First-principles data

- ScCuAlSn (No. 47): HSE06 hybrid DFT unit-cell volume (Z = 1) 72.02 Å³, volume per atom 18.01 Å³
- SrCaPd2Si2 (No. 99): PET-OMat-S (machine-learned potential) cell volume V 133.0 Å³, number of atoms in the cell 6, volume per atom 22.16 Å³